r²SCAN gives La2Mn3ZnGe4 (P-4m2) an E above hull of 0.0 meV atom⁻¹, a cohesive energy of 4.08 eV/atom, a density of states at the Fermi energy of 0.26 per eV per atom, a band-structure Sommerfeld coefficient γ_band of 6.2 mJ/(mol K²) and a ρ of 6.73 g cm⁻³.

r²SCAN gives the Ti-Ru-Ir compound Ti5RuIr4 (P4/mmm) an E above hull of 76 meV atom⁻¹, a cohesive energy of 6.68 eV/atom, a density of states at the Fermi energy of 0.91 per eV per atom, a band-structure Sommerfeld coefficient γ_band of 21.5 mJ/(mol K²), a ρ of 12.42 g cm⁻³ and an E_form (SOC) of -0.855 eV/atom.

r²SCAN predicts that vanadium boride (V3B4) (Immm) has an E above hull of 6 meV atom⁻¹, a cohesive energy of 6.42 eV/atom, a density of states at the Fermi energy of 0.38 per eV per atom, a band-structure Sommerfeld coefficient γ_band of 6.23 mJ/(mol K²) and a ρ of 5.51 g cm⁻³. Experimentally, it has a density of 5.44 g/cm³ (D7b, Mn3B4 type, X-ray density).

PET-OMAD-S (machine-learned potential) predicts that InGaO3 II has an entropy S at T = 298.15 K of 97.40 J/(mol K).

r²SCAN gives amorphous Ni40W30B20P10 (at.%) (remark: a learned potential made the glass) a vibrational entropy S_vib at 300 K of 3.24 k_B per atom and an E_ZPE of 48.4 meV atom⁻¹.

r²SCAN gives hafnium tantalum niobium carbide (Hf2TaNbC4) (P2/m) an E above hull of 0.0 meV atom⁻¹, a cohesive energy of 8.10 eV/atom, a density of states at the Fermi energy of 0.30 per eV per atom, a band-structure Sommerfeld coefficient γ_band of 5.68 mJ/(mol K²), a ρ of 11.97 g cm⁻³ and an E_form (SOC) of -0.904 eV/atom.

PBEsol+DMFT gives niobium vanadium arsenide (NbV2As) (Cmcm) (lattice parameters set to NbV2P values) an electronic specific-heat coefficient γ of 7.932 mJ/(mol K²).

r²SCAN predicts that B2 RuGa (Pm-3m) has an E above hull of 5 meV atom⁻¹, a cohesive energy of 4.89 eV/atom, a density of states at the Fermi energy of 0.88 per eV per atom, a band-structure Sommerfeld coefficient γ_band of 4.14 mJ/(mol K²) and a ρ of 10.52 g cm⁻³.

r²SCAN gives the Zr-Ag-Al compound Zr12AgAl3 (P4/mmm) an E above hull of 26 meV atom⁻¹, a cohesive energy of 5.35 eV/atom, a density of states at the Fermi energy of 0.91 per eV per atom, a band-structure Sommerfeld coefficient γ_band of 34.2 mJ/(mol K²) and a ρ of 6.33 g cm⁻³.

r2SCAN+rVV10 gives amorphous (SiO2)0.566(Al2O3)0.258(ZrO2)0.176 (remark: a learned potential made the glass) a vibrational entropy S_vib at 300 K of 1.76 k_B per atom and an E_ZPE of 94.1 meV atom⁻¹.

r²SCAN predicts that titanium zinc oxide (Ti2ZnO) (Cmcm) has an E above hull of 97 meV atom⁻¹, a cohesive energy of 4.89 eV/atom, a density of states at the Fermi energy of 0.50 per eV per atom, a band-structure Sommerfeld coefficient γ_band of 4.68 mJ/(mol K²) and a ρ of 5.88 g cm⁻³.

r2SCAN+rVV10 predicts that strontium iridium phosphide (Sr2IrP) (P2_1/m) has an E above hull of 112 meV atom⁻¹, a cohesive energy of 4.56 eV/atom, a density of states at the Fermi energy of 0.28 per eV per atom, a band-structure Sommerfeld coefficient γ_band of 2.60 mJ/(mol K²), a ρ of 6.39 g cm⁻³ and an E_form (SOC) of -0.785 eV/atom.

r²SCAN gives cesium copper fluoride (Cs3Cu2F7) (I4/mmm) an E above hull of 53 meV atom⁻¹, a cohesive energy of 3.74 eV/atom, a density of states at the Fermi energy of 0.14 per eV per atom, a band-structure Sommerfeld coefficient γ_band of 4.0 mJ/(mol K²) and a ρ of 5.30 g cm⁻³.

r²SCAN gives strontium platinum silicide (Sr3Pt3Si) (C2/m) an E above hull of 53 meV atom⁻¹, a cohesive energy of 4.80 eV/atom, a density of states at the Fermi energy of 0.36 per eV per atom, a band-structure Sommerfeld coefficient γ_band of 6.02 mJ/(mol K²), a ρ of 8.29 g cm⁻³ and an E_form (SOC) of -0.894 eV/atom.

GGA-PBEsol gives the W-Al compound W3Al (Pm-3n) a lowest zone-center optical phonon frequency (negative if imaginary) of 126.0 cm-1, a coefficient of linear expansion at 300 K averaged over the three principal axes of 5.429 ×10⁻⁶ K⁻¹, a macroscopic Grüneisen parameter at 300 K of 1.746, an isobaric heat capacity at 300 K of 93.16 J/(mol K) and an entropy S at T = 298.15 K of 119.36 J/(mol K).

r²SCAN predicts that cesium silver lead fluoride (Cs2AgPbF6) (Fm-3m) has an E above hull of 6 meV atom⁻¹, a cohesive energy of 3.63 eV/atom, a density of states at the Fermi energy of 0.16 per eV per atom, a band-structure Sommerfeld coefficient γ_band of 3.7 mJ/(mol K²), a ρ of 5.90 g cm⁻³ and an E_form (SOC) of -2.363 eV/atom.